Simulation summary

amorphous Ge–Si–Bi–O (24.5 at.% Ge, 5.1 at.% Si, 4.4 at.% Bi and 65.9 at.% O) by r2SCAN+rVV10 (remark: a learned potential made the glass; the cells have voids) -> S<sub>vib</sub>(300 K) 2.39 k_B per atom, zero point energy E<sub>ZP</sub> 79.7 meV per atom